DFT results

Crystal & Space group & System & Functional & Remark & Result \\
\hline
BaCr$_{2}$O$_{8}$Pd & P$\bar{3}$ & - & r2SCAN & - & local magnetic moment on Pd 1.15 μ_B; local magnetic moment on Cr 0.12 μ_B \\
Cl$_{2}$O$_{7}$Sm$_{2}$Ta$_{2}$ & C2/m & at a temperature of 600 K & r2SCAN & - & median speed of the phonons responsible for heat conduction along the hardest heat-flow direction 1.9 km/s; median phonon lifetime (heat-carrying modes, minimum-κ direction) 7.2 ps \\
Cd_Ga or Cd_In at the In$_{0.5}$Ga$_{0.5}$As/InP(001) interface & - & 0.72·10¹⁴ at./cm² & r2SCAN & - & impurity segregation energy (interface minus bulk InP) -0.19 eV; impurity segregation energy (interface minus bulk In$_{0.5}$Ga$_{0.5}$As) 0.08 eV \\
PdTa$_{2}$Te$_{6}$ & C2/m & - & HSE06 & - & calculated VBM–CBM gap 0.00 eV \\
ordered Zr$_{0.5}$Ti$_{0.5}$O$_{2}$ & P2/c & at a temperature of 600 K & r2SCAN & - & lattice contribution to the thermal conductivity parallel to a 3.9 W/(m K); b-direction phonon thermal conductivity k$_{ph}$ 2.8 W/(m K); κ$_{L}$,c 4.2 W/(m K) \\
Au$_{2}$BaS$_{3}$SeSi & P1 & ordered P1 structure with 50% unlike-atom pairs & HSE06 & - & V/N 25.8 Å³ per atom \\
Ag$_{3}$FeTi$_{8}$ & P4/mmm & - & r2SCAN & - & bulk elastic modulus 129 GPa \\
La$_{5}$Pb$_{3}$ (10$\bar{1}$2) surface & P6$_{3}$/mcm & - & r2SCAN & - & work function φ 3.13 eV \\
BaCd$_{2}$P$_{2}$ & P$\bar{3}$m1 & - & r2SCAN & - & net magnetization 0.00 μ_B/atom \\
Nb$_{2}$TaZn & P4mm & - & r2SCAN & - & G-modulus 51.8 GPa; E 141 GPa; negative ratio of transverse to axial strain 0.36; ρ$_{calc}$ 10.6 g/cc; B 168 GPa; universal anisotropic index 0.65 \\
Ag$_{2}$Pd$_{3}$Y & Cmmm & - & r2SCAN & - & ω$_{p}$ 4.81 eV; rms Fermi velocity ⟨v_F²⟩^(1/2) 7.56 ×10⁵ m/s; resistivity–mean free path product (ρλ) 16.7 ×10⁻¹⁶ Ω m²; ħω_p,min 4.11 eV; largest principal value of ω$_{p}$ 5.12 eV; ρλ along the most favorable axis 14.1 ×10⁻¹⁶ Ω m² \\
amorphous tin aluminum silicon oxide (Sn$_{0.51}$Al$_{0.3}$Si$_{0.19}$O$_{1.85}$) & - & - & r2SCAN+rVV10 & a learned potential made the glass & volumetric mass density 4.921 g/cc; E 110.417 GPa; mean cation coordination number 5.193; mean bond distance 1.936 angstrom; E$_{form}$ -2.337 eV atom⁻¹ \\